Calculated properties

phonons alone in PBEsol, at 300 K run on Li5BCH2 (P-6m2, No. 187) finished: electron mean free path at 300 K = 11.3 nm
phonons alone in PBEsol, at 300 K run on Sc3Zr2S4 (scandium zirconium sulfide) (P-3m1, No. 164) finished: electron mean free path at 300 K = 3.4 nm